{"compound": "YGe (yttrium germanide)", "space_group": "#216", "method": "PBEsol", "volume of the conventional unit cell [Å³]": 266.5, "number of atoms in the cell": 8}
{"compound": "GeSiSb2As2", "space_group": "#156", "method": "r²SCAN", "volume of the unit cell [Å³]": 175.3, "number of atoms in the cell": 6}
{"compound": "CdInGaSiAs4", "space_group": "#82", "method": "vdW-DF-cx", "volume of the conventional unit cell (16 atoms) [Å³]": 404.8, "volume per atom [Å³]": 25.30}
{"compound": "intermetallic Os3Al5", "space_group": "#123", "method": "r²SCAN", "unit-cell volume [Å³]": 109.7, "number of atoms in the cell": 8, "volume per atom [Å³]": 13.71}
{"compound": "InNbCN", "space_group": "#187", "method": "PBEsol", "cell volume V (Z = 2) [Å³]": 95.42, "volume per atom [Å³]": 11.93}
{"compound": "Rh2IrCu3", "space_group": "Amm2", "method": "SOGGA", "cell volume V [Å³]": 150.8, "number of atoms in the cell": 12}
{"compound": "CaZn3Bi2N6 (calcium zinc bismuth nitride)", "space_group": "#1", "method": "r²SCAN+D3(BJ)-ATM", "cell volume V (Z = 1) [Å³]": 175.4, "volume per atom [Å³]": 14.62}
{"compound": "intermetallic CoPdNi4", "space_group": "#6", "method": "EAM (force field)", "unit cell volume [Å³]": 70.25, "number of atoms in the cell": 6, "volume per atom [Å³]": 11.71}
{"compound": "Sb4Ga3BN8", "space_group": "#6", "method": "PBE", "volume of the unit cell [Å³]": 247.2, "number of formula units Z": 1, "volume per atom [Å³]": 15.45}
{"compound": "YTa2Ru3", "space_group": "P4/mmm", "method": "LAK", "volume of the conventional unit cell (Z = 1) [Å³]": 107.9}
{"compound": "wurtzite ZnO", "space_group": "P63mc", "method": "PBEsol", "cell volume [Å³]": 47.43, "number of formula units Z": 2}
{"compound": "TaMoS2Se2", "space_group": "P3m1", "method": "PBE+D3(BJ)", "conventional cell volume (6 atoms) [Å³]": 115.7, "volume per atom [Å³]": 19.28}
{"compound": "Zn5S4Te", "space_group": "#160", "method": "PBEsol", "unit cell volume (hexagonal axes) [Å³]": 624.7, "number of atoms in the cell": 30}
{"compound": "K2LaSbTe3S", "space_group": "#6", "method": "HSE06", "cell volume V (8 atoms) [Å³]": 285.0}
{"compound": "BaHfSe3", "space_group": "P-1", "method": "optPBE-vdW", "unit cell volume (10 atoms) [Å³]": 293.5}
{"compound": "Sm2Mn3Sb4S12", "space_group": "P-1", "method": "r²SCAN", "cell volume V (Z = 1) [Å³]": 464.3}
{"compound": "intermetallic Sc2CuGa2", "space_group": "#127", "method": "PBEsol", "volume of the conventional unit cell (10 atoms) [Å³]": 173.3}
{"compound": "Ba5Hf5Ge2S19", "space_group": "#4", "method": "r²SCAN+rVV10", "cell volume (62 atoms) [Å³]": 1482}
{"compound": "Cu2AlSb (copper aluminum antimonide)", "space_group": "#31", "method": "PBE", "volume of the conventional unit cell [Å³]": 135.5, "number of formula units Z": 2}
{"compound": "intermetallic Cu3Al5", "space_group": "#12", "method": "PET-OMat-S (machine-learned potential)", "unit-cell volume (16 atoms) [Å³]": 228.7}
{"compound": "Sr2ZrSnO6 (strontium zirconium tin oxide)", "space_group": "#87", "method": "PET-OMat-S (machine-learned potential)", "cell volume (Z = 2) [Å³]": 279.6}
{"compound": "Al3GaSe6 (aluminum gallium selenide)", "space_group": "#8", "method": "PBEsol", "volume of the conventional unit cell [Å³]": 545.4, "number of atoms in the cell": 20}
{"compound": "MgZn3S2Se2", "space_group": "#156", "method": "PBEsol", "volume of the conventional unit cell [Å³]": 172.8, "number of atoms in the cell": 8}
{"compound": "wurtzite GaAs", "space_group": "P63mc", "method": "PET-OMAD-S (machine-learned potential)", "conventional cell volume (Z = 2) [Å³]": 90.83, "volume per atom [Å³]": 22.71}